1. Hf0.3333O0.6667 glass, Co at an interstitial site: HSE06 (remark: this method failed its lab check; a learned potential made the glass) standard deviation of the (+3/+2) charge transition level above the VBM across sites 0.22 eV, standard deviation of the (+2/+1) charge transition level above the VBM across sites 0.33 eV, standard deviation of the (+1/0) charge transition level above the VBM across sites 0.28 eV